compound	space group	method	result
HfAlNbN3	P3m1	PET-OMat-S (machine-learned potential)	cell volume (Z = 1) 63.09 Å³
Ga7As6Sb	I-4m2	DFT (r2SCAN)	unit-cell volume 660.1 Å³; number of atoms in the cell 28
WNbCSn	P-6m2	DFT (r2SCAN)	cell volume (8 atoms) 122.7 Å³
Ni7Cu	Fm-3m	DFT (r2SCAN)	cell volume V (Z = 4) 339.2 Å³
lawrencite (FeCl2)	R-3m	MS2	unit cell volume (hexagonal axes) 207.9 Å³; number of formula units Z 3
SnPbGe2P2As2	Cm	PET-MAD-S 1.6 (machine-learned potential)	conventional cell volume 705.0 Å³; number of formula units Z 4; volume per atom 22.03 Å³
NbTi3O8	C2/m	MACE-MPA-0 (machine-learned potential)	volume of the unit cell (24 atoms) 267.9 Å³
RbRu2P2	I4/mmm	DFT-PBE	unit cell volume 219.3 Å³; number of formula units Z 2
GaSe	Fm-3m	PET-MAD-S 1.6 (machine-learned potential)	conventional cell volume (Z = 4) 162.8 Å³
GaGe2SbTe5	P3m1	r²SCAN+rVV10	volume of the conventional unit cell 254.0 Å³; number of atoms in the cell 9
WNi4	I4/m	r²SCAN+rVV10	cell volume (Z = 2) 112.5 Å³
LiIn2	P-3m1	DFT-PBE	unit cell volume 69.26 Å³; number of formula units Z 1
SrZrO3	Cmcm	DFT (r2SCAN)	cell volume V 558.6 Å³; number of atoms in the cell 40
InTe	Fm-3m	DFT (r2SCAN)	volume of the unit cell 241.8 Å³; number of atoms in the cell 8
K2AsP2	Fmmm	r²SCAN+rVV10	unit cell volume (40 atoms) 1158 Å³; volume per atom 28.95 Å³
Sc4ZrIr5	P4/mmm	DFT (r2SCAN)	volume of the conventional unit cell 168.5 Å³; number of atoms in the cell 10
CsCl-type LaHg	-	DFT (r2SCAN)	conventional cell volume 59.34 Å³; number of atoms in the cell 2
NaBa2CuO3	P4/mmm	DFT-PBE	cell volume 137.7 Å³; number of atoms in the cell 7
ZrPdAg2	I4/mmm	DFT (LDA)	cell volume V (Z = 2) 132.6 Å³
RuAl3	Cmcm	DFT (r2SCAN)	unit cell volume (16 atoms) 239.5 Å³
rock-salt InN	Fm-3m	DFT (LDA)	unit cell volume 99.40 Å³; number of atoms in the cell 8; volume per atom 12.43 Å³
CrZr7O16	P1	DFT (r2SCAN)	cell volume V 278.2 Å³; number of atoms in the cell 24; volume per atom 11.59 Å³
Ag2HgSiSe3Te	Cm	PET-OMat-S (machine-learned potential)	unit cell volume (16 atoms) 449.3 Å³; volume per atom 28.08 Å³
stillwellite-type PrGeBO5	P3_1	hybrid DFT (HSE06)	cell volume (24 atoms) 286.6 Å³
PtMoN2	P-6m2	DFT (r2SCAN)	unit-cell volume 46.28 Å³; number of formula units Z 1
Cu2InAlTe4	I-42m	Hartree-Fock	unit-cell volume 527.4 Å³; number of formula units Z 2
CoSc6Te5	C2/m	r²SCAN+rVV10	unit cell volume (24 atoms) 590.2 Å³
TiPtS4	I4_1md	DFT-PBEsol	cell volume V 446.4 Å³; number of atoms in the cell 24
AgCuAl4	P4/mmm	PET-OMat-S (machine-learned potential)	cell volume 107.3 Å³; number of atoms in the cell 6; volume per atom 17.88 Å³
Ba2SnBiAs	P2_1/m	r²SCAN+rVV10	unit cell volume (Z = 2) 392.8 Å³; volume per atom 39.28 Å³
SiGeO4	Cmmm	DFT-PBE	cell volume V 106.3 Å³; number of formula units Z 2; volume per atom 8.860 Å³
NaSiBO4	Cc	DFT (r2SCAN)	unit cell volume 290.1 Å³; number of formula units Z 4